CuAu-ordered GaInSb2 (No. 115) was studied in r2SCAN meta-GGA, where its unit cell volume equals 128.0 Å³ and its number of atoms in the cell equals 4.
rhombohedral AlBiO3 (No. 148) was studied in r2SCAN meta-GGA, where its unit cell volume (hexagonal axes) equals 444.6 Å³ and its number of atoms in the cell equals 30.
tetragonal PbCs2Cl2At2 (No. 139) was studied in r2SCAN meta-GGA, where its unit cell volume equals 640.1 Å³ and its number of atoms in the cell equals 14.
Within PET-MAD-S 1.6 (machine-learned potential), rhombohedral AlYSc3N5 (No. 160) is found to have a unit cell volume (hexagonal axes) of 339.6 Å³, a number of atoms in the cell of 30 and a volume per atom of 11.32 Å³.
Within r2SCAN meta-GGA, triclinic Ta2Tl4S11 (No. 2) is found to have a unit cell volume of 910.2 Å³ and a number of formula units Z of 2.
orthorhombic NiYSi3 (No. 65) was studied in r2SCAN meta-GGA, where its unit cell volume (Z = 4) equals 325.0 Å³.
Within optB88-vdW, monoclinic W4S3Se2Te3 (No. 6) is found to have a unit cell volume of 283.8 Å³ and a number of formula units Z of 1.
Within r2SCAN meta-GGA, orthorhombic Sn3PbTe2Se2 (No. 65) is found to have a unit cell volume (Z = 2) of 488.8 Å³.
rhombohedral Sc3NO3 (No. 166) was studied in DFT (PBEsol), where its unit cell volume (hexagonal axes, 42 atoms) equals 515.8 Å³ and its volume per atom equals 12.28 Å³.
Within MACE-MPA-0 (machine-learned potential), cubic GaRh3 (No. 225) is found to have a unit cell volume of 230.4 Å³, a number of atoms in the cell of 16 and a volume per atom of 14.40 Å³.
Within SevenNet-l3i5 (machine-learned potential), triclinic Zn2Cu3Cd3Ba8 (No. 1) (remark: doubtful: it relaxed to a cell whose proportions differ from the given one's by over 8%) is found to have a unit cell volume of 588.2 Å³, a number of atoms in the cell of 16 and a volume per atom of 36.76 Å³.
triclinic Mg3Li5GeN5 (No. 1) was studied in r2SCAN meta-GGA, where its unit cell volume (14 atoms) equals 142.7 Å³.